Task: estimate the HSE06 result for CaAs2O6 (space group P-31m).
Answer: volume of the unit cell (9 atoms) 103.2 Å³

Task: estimate the SevenNet-l3i5 (machine-learned potential) result for SnCu2S3 (space group Immm).
Answer: volume of the unit cell 204.0 Å³ and number of atoms in the cell 12

Task: estimate the r²SCAN+rVV10 result for SnS (space group Pca2_1).
Answer: volume of the unit cell (8 atoms) 216.1 Å³ and volume per atom 27.01 Å³

Task: estimate the r²SCAN+rVV10 result for TlCuS (space group Pnma).
Answer: volume of the unit cell 270.7 Å³ and number of atoms in the cell 12

Q: What does r²SCAN give for La5CaSe8 (space group I-4)?
A: The volume of the unit cell (28 atoms) is 750.1 Å³.

Q: What does BEEF-vdW give for SrAlO3 (space group Pm-3m)?
A: The volume of the unit cell is 56.83 Å³ and the number of atoms in the cell is 5.

Q: What does PET-OMat-S (machine-learned potential) give for Cu3Ti2 (space group I4/mmm)?
A: The volume of the unit cell (10 atoms) is 139.2 Å³.

Task: estimate the PBEsol result for CoCaSi (space group P4/nmm).
Answer: volume of the unit cell 108.8 Å³, number of formula units Z 2 and volume per atom 18.13 Å³

Q: What does r²SCAN+rVV10 give for Cs15NaTa8I48 (space group Cm)?
A: The volume of the unit cell (144 atoms) is 6038 Å³.

Q: What does PBEsol give for Laves phase Bi2Rb?
A: The volume of the unit cell is 866.6 Å³, the number of formula units Z is 8 and the volume per atom is 36.11 Å³.

Task: estimate the SevenNet-l3i5+D3(BJ) (machine-learned potential) result for LiSr2O6I (space group R-3).
Answer: volume of the unit cell (hexagonal axes, Z = 3) 375.8 Å³

Task: estimate the r²SCAN result for Ir4Au5Ni (space group P4/mmm).
Answer: volume of the unit cell (Z = 1) 155.3 Å³ and volume per atom 15.53 Å³